DFT results

α-Al<sub>2</sub>O<sub>3</sub> in R-3c, (F<sub>O</sub> + C<sub>Al</sub>) complex
functional: HSE
remark: C_Al–F_O can rearrange into a lower defect
metastable (0/-) level relative to the valence band maximum: 5.63 eV
metastable (0/-) level's depth below the conduction band minimum: 2.48 eV
metastable (-/2-) level relative to the valence band maximum: 5.29 eV
metastable (-/2-) level's depth below the conduction band minimum: 2.81 eV